Computed values

formula; symmetry; case; theory; result
tetragonal ordered In₀.₈Ga₀.₂P; I4̄, tetragonal; start: r²SCAN; G₀W₀@r2SCAN; excess of the least direct gap over the band gap by G0W0 from r2SCAN 0.00 eV
monoclinic Sc₄CSeS₂; P2/m, monoclinic; -; r2SCAN meta-GGA; "interband ε2 (0.5 eV) 33; interband ε2 (0.75 eV) 14; interband ε2 (1 eV) 8.3; interband ε2 (1.25 eV) 5.3; interband ε2 (1.5 eV) 6.6; interband ε2 (2 eV) 4.2"